We ran r²SCAN+rVV10 on C12H15ClO3 [P21] and found that its electrons per atom (filled shells, Cl 3p) is 5.1 and its band centre from the valence band top (filled shells, Cl 3p) is -2.41 eV.

We ran DFT-r2SCAN on Pd7Ge [Fm-3m] and found that its volume is 14.8 Å³ per atom.

When a Cu-site vacancy in BaCuScS3 [Cmcm] is calculated with r²SCAN with HSE06 band edges, the transition level above valence band (0/-1) is 0.03 eV and the transition level below conduction band (0/-1) is 1.74 eV.

When KCuH2 [C2/m] (+3% uniaxial strain along [001], other dimensions held) is calculated with DFT-r2SCAN, the lowest optical phonon at the zone centre (negative if imaginary) is 62.55 cm⁻¹, the mean electronic relative permittivity is 4.063 and the long-wavelength refractive index (mean over directions) is 2.016.

We ran r²SCAN+rVV10 shifted to the HSE06 gap on Tl2DyBiSe4 [P2/m] (remark: 4f levels left out) and found that its theoretical onset above band gap is 0.85 eV, its onset of direct absorption at 10 per μm is 2.34 eV, its direct absorption at 589 nm is 6.6 per μm and its efficiency of an ideal solar cell 0.5 μm thick by direct absorption is 12.0 %.

We ran r²SCAN+rVV10 with HSE06 band edges on a Bi interstitial in α-bismuth(III) telluride (in the growth that favours it most) (remark: further charges may be stable) and found that its formation energy with Fermi level in mid gap is 1.09 eV.

When Ce2TaIr4Si3 [P-4m2] is calculated with DFT-r2SCAN, the electrons per atom (filled shells, Ce 5d) is 2.4, the band centre from the Fermi level (filled shells, Ce 5d) is -2.80 eV, the electrons per atom (filled shells, Ce 4f) is 1.1, the band centre from the Fermi level (filled shells, Ce 4f) is -0.59 eV, the electrons per atom (filled shells, Ta 5d) is 3.9 and the band centre from the Fermi level (filled shells, Ta 5d) is -3.00 eV.

We ran DFT-r2SCAN on YZnAsO [R-3m] and found that its mean phonon frequency (Y) is 165 cm-1, its mean phonon frequency (Zn) is 147 cm-1, its mean phonon frequency (As) is 176 cm-1 and its mean phonon frequency (O) is 368 cm-1.

When SrPd6Cu6 [Immm] is calculated with DFT-r2SCAN, the absorption of a small sphere in water (400 to 700 nm) is 18 μm²/μm³ and the absorption of a small sphere in water (700 to 1350 nm) is 6.0 μm²/μm³.

When Na3LaEr2Te6 [C2/m] is calculated with r²SCAN+rVV10 (remark: 4f levels left out), the energy above hull is 6 meV/atom, the density is 5.71 g/cm³ and the formation energy with spin-orbit coupling is -1.563 eV/atom.

When Cs3Ca4F12 [Im-3m] is calculated with DFT-r2SCAN, the magnetisation is 0.032 T and the spin polarisation at Fermi level is -100 %.

When K2AtBr [R-3m] is calculated with r²SCAN+rVV10, the energy above hull is 11 meV/atom, the density is 3.79 g/cm³ and the formation energy with spin-orbit coupling is -1.664 eV/atom.

We ran r²SCAN+rVV10 on the hexagonal molybdenum diselenide (0001)/cubic cadmium selenide (110) interface, coincidence cell 2 and found that its work of separation is 0.228 J/m², its shortest distance across is 3.34 Å and its interface dipole is -0.0872 eV.

When C18H17N3OS [P-1] is calculated with r²SCAN+rVV10, the field gradient Vzz (O) is -14.4 ×10²¹ V/m², the field gradient's asymmetry (O) is 0.15, the quadrupole coupling size (O) is 8.89 MHz, the highest NQR line (O) is 2.66 MHz, the field gradient Vzz (S) is 16.0 ×10²¹ V/m² and the field gradient's asymmetry (S) is 0.61.

We ran DFT-r2SCAN on an Ir2InB2(103) slab [I4/mmm] and found that its work function is 4.94 eV.

When Sc5Co4Rh [P4/mmm] is calculated with DFT-r2SCAN, the nearest neighbours (Sc–Co) is 2.72 Å and the nearest neighbours (Sc–Rh) is 2.77 Å.